First-principles data

Compound; Symmetry; Theory; HSE06 spin splitting at the conduction band minimum [meV]; HSE06 linear spin-splitting constant α_CBM [eV Å]; Relative weight of the Rashba component in the HSE06 conduction-band-edge spin texture [%]; Fraction of the CBM spin texture along a single axis (HSE06) [%]; HSE06 overall share of conduction-band-edge spins along a single axis [%]; Valley splitting at the valence band maximum (HSE06) [meV]
orthorhombic Bi₂SiO₅; No. 36; HSE06 with spin-orbit coupling; 196; 0.83; 29; 95; 94; 0.000